Computed values

r2SCAN+rVV10 predicts that RuAl (111) [Pm-3m]/ZrO2 (111) [Fm-3m] has a shortest interatomic distance across the interface of 1.86 Å.